Calculated properties

Ba₃TiAs₃ in Cmce was studied in r²SCAN+rVV10, where its density of states at the Fermi level equals 0.37 per eV per atom.